Crystal; Space group; Case; Functional; Remark; Result; experimental value
CaCN2; R-3m; -; DFT (r2SCAN); -; "mean Bader charge on calcium atoms 1.60 e; mean Bader charge on carbon atoms 1.74 e; mean Bader charge on nitrogen atoms -1.67 e"; -
monolayer HfS3 stacked on monolayer MoSi2N4; -; -; r2SCAN+rVV10; -; "interlayer binding energy per unit area 19.50 meV/Å²; interlayer spacing 3.292 angstrom; interfacial dipole shift 0.062 eV"; -
Ba2NbO4; I4/mmm; -; hybrid DFT (HSE06); -; magnitude of the largest Nb magnetic moment within atomic spheres 0.27 μB; -
C7H7CaNO6; C2/c; -; r2SCAN+rVV10; -; "monolayer thickness excluding van der Waals radii 6.31 angstrom; repeat distance per layer in the bulk 3.46 angstrom; d_min (interlayer, atom to atom) 1.74 angstrom"; -
Mg2Zn3O5; R3m; -; MACE-MPA-0 (machine-learned potential); -; compression modulus 125 GPa; -
BaSrAsI; R3m; constrained to the BaSrSbI lattice; DFT (PBEsol); -; lowest optical phonon frequency at Γ (imaginary shown as negative) 43.18 1/cm; -
ordered W0.75Mo0.25; Fm-3m; -; DFT (r2SCAN); -; "density 16.97 g/cc; energy relative to competing phases 2 meV/atom; cohesive energy per atom 7.39 eV per atom; electronic density of states at the Fermi level N(EF) 0.45 per eV per atom"; -
TiCo2As2; P-3m1; uniaxially strained by +1.5% along [1-100], zero transverse strain; mBEEF; -; DOS within ~0.2 eV of EF 0.696 states/eV per atom; -
fcc Co(110)/Sr2PdO3(001); -; -; r2SCAN+rVV10; -; "smallest cross-interface atomic separation 1.83 angstrom; interface dipole (ID) 2.39 eV"; -
FePd4Cu3; C2/m; -; DFT (r2SCAN); -; "bulk resistivity times mean free path along the axis where the product is largest 15.1 ×10⁻¹⁶ Ω m²; spin polarization P of the electric current 44 %"; -
Mg2Sn9O13; C2/m; -; DFT (r2SCAN); -; "NN Sn–O separation 1.98 angstrom; NN Mg–O separation 2.03 angstrom"; -
BiS2; C2/m; -; r2SCAN + SOC; The undoped crystal's own electrons and holes change the coefficient by 10 μV/K or more up to 10¹⁸ per cm³ at 900 K, and the second set's often at heavier doping and lower temperature too. Those values hang on the gap, and on giving electrons and holes the same relaxation time. r2SCAN usually makes a gap too narrow. HSE06 gives these bands a gap of 1.23 eV; "ni at 600 K 9.6e+15 cm^-3; ni at 900 K 5.1e+17 cm^-3"; -
P63/mcm Sc5Si3(10-11) on I41md TaAs(101), fit 2; -; -; r2SCAN+rVV10; -; "ideal work of separation (W_sep) 2.70 J m⁻²; smallest cross-interface atomic separation 2.38 angstrom; work function of Sc5Si3 minus that of TaAs -0.965 eV"; -
Ca2FeIr3Ga4; P-4m2; -; DFT (r2SCAN); -; "mean atoms-in-molecules (AIM) basin volume for Ca 13.1 Å3; mean atoms-in-molecules (AIM) basin volume for Fe 14.6 Å3; mean atoms-in-molecules (AIM) basin volume for Ir 25.9 Å3; mean atoms-in-molecules (AIM) basin volume for Ga 15.0 Å3"; -
AgIn4AlSe8; P-42m; at 600 K; r2SCAN+rVV10; -; "lattice thermal conductivity along the a axis 0.94 W/(m·K); lattice thermal conductivity along [010] 0.94 W/(m·K); lattice thermal conductivity along [001] 0.45 W/(m·K)"; -
Sr3Y(BO3)3; R-3; free holes; r2SCAN + SOC; The holes are so heavy that they may hop rather than move in bands, which the calculation assumes; "thermoelectric power (TEP) at 300 K with doping of 1e+18 per cubic centimetre 783 μV K⁻¹; thermoelectric power (TEP) at 300 K with doping of 1e+19 per cubic centimetre 584 μV K⁻¹; thermoelectric power (TEP) at 300 K with doping of 1e+20 per cubic centimetre 386 μV K⁻¹; thermoelectric power (TEP) at 300 K with doping of 1e+21 per cubic centimetre 183 μV K⁻¹"; -
wurtzite BP; -; -; PBEsol on HSE06 bands + SOC; doubtful; "μh in the basal plane at 300 K 2175 cm² V⁻¹ s⁻¹; hole drift mobility μp (∥ c, T = 300 K) 1734 cm² V⁻¹ s⁻¹; hole mobility parallel to the applied stress at 300 K 2175 cm² V⁻¹ s⁻¹; average hole mobility perpendicular to the stress at 300 K 1954 cm² V⁻¹ s⁻¹"; "BP (F-43m): hole mobility = 70 cm²/(V s) (300 K), hole mobility = 500 cm²/(V s) (300 K, drift mobility, purest material); BP (sphalerite, F-43m): hole mobility = 70 cm²/(V s) (300 K, low-temperature form)"
Ni3Ge deposited on CdSe(000-1); -; -; DFT (r2SCAN); -; interfacial energy 0.70 J m⁻²; -
Cs6H3Br2Cl; C2/m; -; r2SCAN+rVV10; -; "E above hull 38 meV/atom; cohesive energy per atom 2.52 eV per atom; density 3.62 g/cc"; -
double perovskite La2MgTiO6; -; -; hybrid DFT (HSE06); -; total magnetic moment per atom 0.00 μB per atom; -
Cu4Ge; I4/m; -; DFT (r2SCAN); -; "temperature coefficient of resistivity at 300 K 0.36 % per K; specific electrical resistance at 77 K 1.1 μΩ·cm; 8 nm wire resistivity at 300 K along the best of three axes 18 μΩ·cm; current-weighted average electron MFP ⟨ℓ⟩ at 300 K 15 nm; Drude lifetime τD at T = 300 K 14 fs; electronic heat conductivity λe at 300 K by the Wiedemann–Franz–Lorenz law 110 W/(m·K)"; -
CsNaSnBr6; P312; -; r2SCAN+rVV10; -; "effective mass of electrons in the (001) plane 1.6 m_e; me*[001] 1.1 m_e"; -
L12 Pt3Zn; -; -; DFT (r2SCAN); -; "unscreened plasma frequency 6.54 eV; square root of the mean-square Fermi velocity 5.10 ×10⁵ m/s; resistivity–mean free path product (ρλ) 6.74 ×10⁻¹⁶ Ω m²"; -
LaNi2Ir3; P6/mmm; -; DFT (PBEsol); -; total magnetic moment per atom 0.00 μB per atom; -
HfFe3P2; C2/m; -; DFT (r2SCAN); -; "hafnium 5d occupation number per atom 3.3; occupied Hf 5d band centre relative to EF -3.43 eV; iron 3d occupation number per atom 6.9; occupied Fe 3d band centre relative to EF -2.60 eV; phosphorus 3p occupation number per atom 3.7; occupied P 3p band centre relative to EF -5.57 eV"; -
ordered Cd0.75Hg0.25Se; R3m; -; DFT (r2SCAN); -; heat of formation -0.63 eV per atom; -
Mn2Co3Al; Cmmm; -; HISS; doubtful: the cell isn't fully relaxed; theoretical Eg 0.00 eV; -
Sc5Cu4Ga; P4/mmm; -; DFT (r2SCAN); -; bulk resistivity times mean free path along the axis where the product is largest 16.5 ×10⁻¹⁶ Ω m²; -
Ba2H2BrCl; P4mm; -; DFT (r2SCAN); -; "electric field gradient Vzz at H -0.013 ×10²¹ V/m²; ηQ(H) 0.27; H quadrupolar coupling magnitude 0.0009 MHz; highest ν_NQR(H) 0.0007 MHz; electric field gradient Vzz at Br -1.36 ×10²¹ V/m²; ηQ(Br) 0.00"; -
Mn2Nb3VO12; Pc; -; r2SCAN+U shifted to the HSE06 gap; -; "theoretical optical absorption onset relative to Eg 0.03 eV; lowest photon energy with direct absorption coefficient α_dir ≥ 10 μm⁻¹ 2.42 eV; optical absorption coefficient for vertical transitions at a wavelength of 589 nm 0.00 per μm; ideal PCE at 0.5 μm absorber thickness (direct transitions only) 16.1 %"; -
β-Ga2O3; C2/m; Vac_O-C_O pair; hybrid DFT (HSE06); "C_O–v_O(+6) may not be converged; the host may rearrange around C_O–v_O(+6)"; binding energy (energy cost of separating the pair) for (C_O-Vac_O)•••••• from C_O•••• + Vac_O•• -1.97 eV; -
Sr3Er2Ru12O36; P-3m1; -; DFT (r2SCAN); -; "rigidity modulus 47 GPa; modulus of elasticity 124 GPa"; -